DFT results

With SevenNet-0+D3(BJ) (machine-learned potential), we obtain for elemental bromine (Br) [Fmmm, no. 69] (pressure: 2 GPa) (remark: doubtful: it relaxed to a cell whose proportions differ from the given one's by over 8%) a lowest zone-center optical phonon frequency (negative if imaginary) of -58.08 cm^-1.
With DFT-r2SCAN, we obtain for Ca$_{3}$Au$_{2}$Zn$_{2}$P$_{4}$ [P$\bar{3}$m1, no. 164] a C11 of 158 GPa, a C12 of 71.6 GPa, a C13 of 36.2 GPa, a C33 of 107 GPa, a C44 of 35.0 GPa and a C14 of -1.8 GPa.
With DFT-r2SCAN, we obtain for rhombohedral tetraaluminium tricarbide [R$\bar{3}$m, no. 166] (under biaxial strain of +2% in the (10$\bar{1}$0) plane) a lowest zone-center optical phonon frequency (negative if imaginary) of 175.5 cm^-1, a Tr(κ$_{L}$)/3 at 300 K of 22.34 W/(m K), a lattice thermal conductivity κ$_{⊥}$ (normal to c) at 300 K of 23.09 W/(m K), a κ$_{L}$ along the c axis at 300 K of 20.86 W/(m K) and an isotropic average of the lattice thermal conductivity tensor at 300 K in the absence of isotopic disorder of 22.39 W/(m K).
With r2SCAN+U, we obtain for MnSnSb$_{2}$O$_{8}$ [Cmmm, no. 65] (for T = 600 K) a lattice thermal conductivity of 11 W/(m K), a k$_{L}$ (no isotope scattering) of 11 W/(m K), a κ$_{lat}$ (grain size 100 nm) of 7.8 W/(m K), a lattice component of thermal diffusivity of 3.5 mm²/s, a C$_{V}$ of 3.20 MJ/(m³ K) and a specific-heat-weighted anharmonic phonon linewidth in percent of frequency of 2.2.
With DFT-r2SCAN, we obtain for Cs$_{4}$Rb$_{2}$MgV$_{2}$O$_{8}$Te [P$\bar{3}$m1, no. 164] a computed band-gap energy of 2.12 eV.
With r2SCAN+U+rVV10, we obtain for Cs$_{3}$NaTi$_{2}$Cl$_{9}$ [C2/m, no. 12] a d$_{NN}$(Ti–Cl) of 2.44 angstrom, a d$_{NN}$(Na–Cl) of 2.71 angstrom and a d$_{NN}$(Cs–Cl) of 3.56 angstrom.
Calculations on Cs$_{2}$HgI$_{2}$F$_{2}$ [I4/mmm, no. 139] with r2SCAN+rVV10 shifted to the HSE06 gap yield a static refractive index n(0) of 1.89, an electronic dielectric constant of 3.57, a n(589 nm) of 1.95, a birefringence in the long-wavelength limit of 0.265, a refractive-index anisotropy at 589 nm of 0.321 and a reciprocal dispersive power of 19.
With DFT-r2SCAN, we obtain for V$_{6}$IrSi [F4$_{1}$32, no. 210] a compression modulus of 231 GPa.
With r2SCAN shifted to the HSE06 gap, we obtain for BaCa$_{2}$WN$_{4}$ [Pbca, no. 61] an a-axis refractive index at 589 nm of 2.38, a refractive index at 589 nm for light polarized along b of 2.42 and a n (E ∥ c, λ = 589 nm) of 2.40.
With DFT-r2SCAN, we obtain for one hafnium and one vanadium atom with their lattice sites swapped in cubic hafnium vanadate [Pa$\bar{3}$, no. 205] (charge: 0) a ΔE for site exchange of a nearby atom pair of 2.74 eV.
Calculations on electrons in BeSiP2 [I-42d] with HSE06 with spin–orbit coupling yield a Seebeck coefficient α for a doping density of 1e+18/cm³ at 900 K of -634 μV K⁻¹, a Seebeck coefficient α for a doping density of 1e+19/cm³ at 900 K of -437 μV K⁻¹, a Seebeck coefficient α for a doping density of 1e+20/cm³ at 900 K of -245 μV K⁻¹ and a Seebeck coefficient α for a doping density of 1e+21/cm³ at 900 K of -97 μV K⁻¹.
Calculations on InCrMo$_{2}$O$_{8}$ [P$\bar{3}$m1, no. 164] with r2SCAN+U yield an electron band mass of 2.10 m_0.
With r2SCAN with spin–orbit coupling, we obtain for hole carriers in B2 ZrZn (remark: The undoped crystal's own electrons and holes change the coefficient by 10 μV/K or more up to 10²¹ per cm³ at 300 K, up to 10²¹ at 600 K and up to 10²¹ at 900 K, and the second set's often at heavier doping and lower temperature too. Those values hang on the overlap, and on giving electrons and holes the same relaxation time. HSE06 gives these bands no gap) a Seebeck coefficient α for a doping density of 1e+18/cm³ at 600 K of 14 μV K⁻¹, a Seebeck coefficient α for a doping density of 1e+19/cm³ at 600 K of 14 μV K⁻¹, a Seebeck coefficient α for a doping density of 1e+20/cm³ at 600 K of 20 μV K⁻¹ and a Seebeck coefficient α for a doping density of 1e+21/cm³ at 600 K of 51 μV K⁻¹.
With r2SCAN+rVV10, we obtain for Pnma PtSi(101)/P$\bar{6}$2m CaAgAs(10$\bar{1}$0) a d$_{min}$ (film–substrate) of 2.49 angstrom and an interface dipole potential of 1.41 eV.
With HSE06 with r2SCAN's spin-orbit shift, we obtain for the SiH/BiITe vdW heterojunction a computed energy gap of BiITe of 1.17 eV and a computed energy gap of SiH of 2.91 eV.
Calculations on KS2O3 [Cc] with DFT-r2SCAN yield an energy separation ΔE to the next valence band of 0.00 eV.
Calculations on Pm$\bar{3}$m ThRh$_{3}$(100)/Fm$\bar{3}$m CaS(100) with r2SCAN+rVV10 yield a d$_{min}$ (film–substrate) of 2.57 angstrom and an interface dipole potential of 2.43 eV.
Calculations on Ti2Fe2Co2InGa [P-4m2] with DFT-r2SCAN yield a shear modulus μ of 84.1 GPa, an E-modulus of 210 GPa, a Poisson coefficient of 0.25, a crystallographic density D$_{x}$ of 7.88 g/cm³, a hydrostatic bulk modulus of 139 GPa and a universal anisotropy factor A$_{U}$ of 0.46.
Calculations on a statistically disordered mixed crystal of Si$_{0.967}$Ta$_{0.033}$C [F$\bar{4}$3m, no. 216] with DFT-r2SCAN yield a formation energy of -0.25 eV/atom.
With DFT-r2SCAN, we obtain for Ru$_{2}$Zn$_{6}$Ga [C2/m, no. 12] an orbital-resolved DOS at E$_{F}$ for Ru 4d (eV⁻¹ per Ru atom) of 0.67, an orbital-resolved DOS at E$_{F}$ for Zn 3d (eV⁻¹ per Zn atom) of 0.007, an orbital-resolved DOS at E$_{F}$ for Ga 4s (eV⁻¹ per Ga atom) of 0.022 and an orbital-resolved DOS at E$_{F}$ for Ga 4p (eV⁻¹ per Ga atom) of 0.18.
Experiment gives BaZrO3 (Pm-3m) an electronic permittivity of 4. With DFT-PBEsol, we obtain for cubic barium zirconium oxide an electronic dielectric constant of 4.93.
Calculations on Cu$_{3}$GaAl$_{2}$Se$_{6}$ [C2, no. 5] with DFT-r2SCAN yield a temperature coefficient of the band gap at 300 K of -0.30 meV/K, a zero-point renormalisation (ZPR) of E$_{g}$ of -70 meV, a ΔE$_{g}$ at 300 K relative to the static-lattice gap of -123 meV, a temperature-induced bandgap shift from 0 K to 300 K of -53 meV and an average electronic dielectric constant of 7.70.
With DFT-r2SCAN, we obtain for NaInSbH [P6$_{3}$mc, no. 186] a directionally averaged hole effective mass (harmonic mean) of 0.204 m_0.
Calculations on Na2AlF5 [P4/mmm] with DFT-PBEsol yield an electron band mass of 0.59 m_0.